{"compound": "trigonal RbTl2Bi3Te6", "space_group": "No. 164", "method": "r²SCAN+rVV10", "magnetic moment [μB/formula unit]": 0.00}